Within r2SCAN, Ba2Au3Sn4Sb (space group P-4m2) is found to have a Ba 5p electron count per atom (filled states) of 6.0, a barycentre of the filled part of the Ba 5p band referenced to the Fermi energy of -14.10 eV, an Au 5d electron count per atom (filled states) of 9.7, a barycentre of the filled part of the Au 5d band referenced to the Fermi energy of -4.85 eV, a Sn 5s electron count per atom (filled states) of 1.7 and a barycentre of the filled part of the Sn 5s band referenced to the Fermi energy of -7.27 eV.
ScTe3 (space group P2_1/m) was studied in r²SCAN+rVV10, where its net magnetization equals 0.0 μ_B/atom.
Within r2SCAN, an Y2CuGa(110) slab (space group P4/mmm) (thickness t = 7.3 Å) is found to have an average nearest-neighbor distance of 2.956 angstrom, a vertical distance between the film's topmost and bottommost nuclei of 4.958 angstrom and a shortest interatomic distance d_min of 2.782 angstrom.
Within PBEsol+DMFT, Co3Ag2Ru3 (space group P3m1) (fixed Co3Ag2Cu3 cell) is found to have a largest paramagnetic-state d-shell local moment at long times of 0.725 Bohr magnetons, a largest equal-time local magnetic moment of any d shell of 1.656 Bohr magnetons and a mass enhancement m*/m of 1.704.
YMg3Rh8 (space group R3m) was studied in r2SCAN, where its interband contribution to ε2 at 0.5 eV equals 68, its interband contribution to ε2 at 0.75 eV equals 60, its interband contribution to ε2 at 1 eV equals 61, its interband contribution to ε2 at 1.25 eV equals 48, its interband contribution to ε2 at 1.5 eV equals 55 and its interband contribution to ε2 at 2 eV equals 23.
Pt2ZnIn2 (space group P-3m1) (external pressure of 8 GPa) was studied in HSEsol, where its elastic stiffness coefficient c33 equals 334.7 GPa, its elastic stiffness coefficient c44 equals 74.64 GPa, its VRH Poisson's ratio equals 0.346, its vL (polycrystal) equals 4.503 km s⁻¹, its polycrystalline shear wave velocity equals 2.183 km s⁻¹ and its Debye temperature (elastic) equals 282.9 K.
La3Ni9Si2 (space group Immm) was studied in r2SCAN, where its real permittivity ε′ at 633 nm equals -2.9 and its imaginary permittivity ε″ at 633 nm equals 22.
Within r2SCAN, Zr5Al11 (space group P4mm) is found to have an average Bader volume of Zr of 16.8 Å³ and an average Bader volume of Al of 18.2 Å³.
Cs3AcU2S9 (space group P-3m1) was studied in r²SCAN+rVV10, where its hull distance equals 57 meV/atom, its atomisation energy per atom equals 4.70 eV per atom, its crystal density equals 5.05 g/cm^3 and its E_form (SOC) equals -1.663 eV per atom.
ZrSi3CGe3 (space group P3m1) was studied in GFN1-xTB (tight binding), where its incompressibility equals 88 GPa.
Within r2SCAN, Gd4Hf3O12 (space group P-1) is found to have a hole mass mh at 38° off the b-axis of 4.1 mₑ, a hole mass 25° off the ab-plane normal of 8.9 mₑ and a mh at 23° to [100] of 12 mₑ.
YIr3B4 (space group P6_3/m) was studied in r2SCAN, where its Y 4d electron count per atom (filled states) equals 2.2, its barycentre of the filled part of the Y 4d band referenced to the Fermi energy equals -4.49 eV, its Ir 5d electron count per atom (filled states) equals 7.8, its barycentre of the filled part of the Ir 5d band referenced to the Fermi energy equals -4.04 eV, its B 2p electron count per atom (filled states) equals 2.4 and its barycentre of the filled part of the B 2p band referenced to the Fermi energy equals -5.11 eV.
Within r2SCAN, Sc3N2 (space group R-3m) is found to have an atomic volume of 14 Å^3/atom.
Within r2SCAN, Mo3CrAl2C2 (space group P3m1) (+4.5% shear deformation between [1-100] and [11-20]) is found to have a reflectance (589 nm) of 41.98 %, a n(589 nm) of 2.942, an extinction coefficient at 589 nm of 2.178, a n(193 nm) of 2.093 and an extinction coefficient at 193 nm of 2.847.
Sm substituting for Ba (Sm(Ba)) in Ba3P6O6N8 (space group P-3) (Wyckoff 1a, (x, y, z) = (0, 0, 0), μi fixed by the compound's decomposition products) was studied in r²SCAN with HSE06 band edges, where its defect formation energy at mid-gap equals 1.80 eV.
Within r²SCAN+U+rVV10, C10H20MnO12 (space group P-1) is found to have an average partial charge on manganese by Bader partitioning of 1.61 e, an average partial charge on hydrogen by Bader partitioning of 0.42 e, an average partial charge on carbon by Bader partitioning of 0.52 e and an average partial charge on oxygen by Bader partitioning of -1.26 e.